Simulation summary

Mo2BC (Cmcm) by r²SCANh → volume of the conventional unit cell (16 atoms) 163.7 Å³
platinum (Pt) (Fm-3m, No. 225) by r2SCAN → volume of the conventional unit cell (4 atoms) 61.62 Å³
Zn4As2Se (P-6m2, No. 187) by PBEsol → volume of the conventional unit cell (Z = 1) 163.1 Å³
Sr3TiSn2O9 (P-3m1) by r²SCAN+D3(BJ)-ATM → volume of the conventional unit cell 192.2 Å³, number of atoms in the cell 15
LiBaSb (P63/mmc, No. 194) by HSE06 → volume of the conventional unit cell (Z = 2) 190.9 Å³, volume per atom 31.82 Å³
Ta2OsIr2NiZn2 (P-4m2) by MS0 → volume of the conventional unit cell (Z = 1) 113.5 Å³
BiCm3Sn4O14 (R-3m, No. 166) by r2SCAN → volume of the conventional unit cell (hexagonal axes) 891.0 Å³, number of atoms in the cell 66, volume per atom 13.50 Å³
Ru2Ni2GeSi (P4mm, No. 99) by r2SCAN → volume of the conventional unit cell 76.05 Å³, number of formula units Z 1
AlIr2Sn2 (P-3m1, No. 164) by PBEsol → volume of the conventional unit cell (Z = 1) 90.03 Å³
Mg4La2PtLi (Pm, No. 6) by MACE-MPA-0 (machine-learned potential) → volume of the conventional unit cell (8 atoms) 195.6 Å³, volume per atom 24.45 Å³
Hf3Ti3Ge2Si (P-62m, No. 189) by PBEsol → volume of the conventional unit cell 153.7 Å³, number of atoms in the cell 9
K2BaSbH (P4/mmm, No. 123) by HSEsol → volume of the conventional unit cell 151.6 Å³, number of atoms in the cell 5
Ti2WGa (Fm-3m, No. 225) by r2SCAN → volume of the conventional unit cell (Z = 4) 250.1 Å³
AuGa (Pnma, No. 62) by r2SCAN → volume of the conventional unit cell 142.0 Å³, number of formula units Z 4
β-wolfram by r2SCAN → volume of the conventional unit cell (8 atoms) 129.1 Å³, volume per atom 16.14 Å³
IrCu2Al4 (Cmmm, No. 65) by PET-OMat-S (machine-learned potential) → volume of the conventional unit cell (Z = 2) 204.8 Å³
Sc2GaIn3N6 (Cm, No. 8) by PBEsol → volume of the conventional unit cell 279.8 Å³, number of atoms in the cell 24, volume per atom 11.66 Å³
HgGeO3 (R-3, No. 148) by HSE06+D3 → volume of the conventional unit cell (hexagonal axes) 347.7 Å³, number of atoms in the cell 30, volume per atom 11.59 Å³
In3SbTe2 (Immm) by r²SCAN+rVV10 → volume of the conventional unit cell 346.1 Å³, number of atoms in the cell 12
ScInSn (Cmcm) by PET-MAD-S 1.6 (machine-learned potential) → volume of the conventional unit cell 278.0 Å³, number of atoms in the cell 12
HfW2N (P4/nmm) by PBEsol → volume of the conventional unit cell (8 atoms) 109.4 Å³
PbSc2RuO6 (R3, No. 146) by r²SCAN+rVV10 → volume of the conventional unit cell (hexagonal axes) 376.6 Å³, number of atoms in the cell 30, volume per atom 12.55 Å³
MnFeCo2Ni (Fmm2, No. 42) by PBEsol → volume of the conventional unit cell 212.6 Å³, number of atoms in the cell 20
SbInSe3 (R3c, No. 161) by PBEsol → volume of the conventional unit cell (hexagonal axes, 30 atoms) 824.7 Å³, volume per atom 27.49 Å³
wurtzite gallium monophosphide by MS-B86bl → volume of the conventional unit cell (4 atoms) 82.81 Å³, volume per atom 20.70 Å³
PtSi3P2 (P1, No. 1) by r2SCAN → volume of the conventional unit cell (12 atoms) 205.8 Å³, volume per atom 17.15 Å³
PdSe6Br2 (P-1, No. 2) by optB88-vdW → volume of the conventional unit cell (Z = 1) 242.9 Å³
SrLaC12 (P4/mmm, No. 123) by rev-vdW-DF2 → volume of the conventional unit cell 202.0 Å³, number of atoms in the cell 14
HgZn3S2Se2 (Pmm2, No. 25) by PBEsol → volume of the conventional unit cell 177.4 Å³, number of formula units Z 1, volume per atom 22.17 Å³
C8H6CrS4 (P-1, No. 2) by rVV10 → volume of the conventional unit cell (38 atoms) 555.9 Å³
La5Sc3Sb8 (R-3m, No. 166) by PBEsol → volume of the conventional unit cell (hexagonal axes) 1445 Å³, number of formula units Z 3
TiMnSb (P4/nmm, No. 129) by SevenNet-l3i5 (machine-learned potential) → volume of the conventional unit cell (Z = 2) 109.2 Å³, volume per atom 18.21 Å³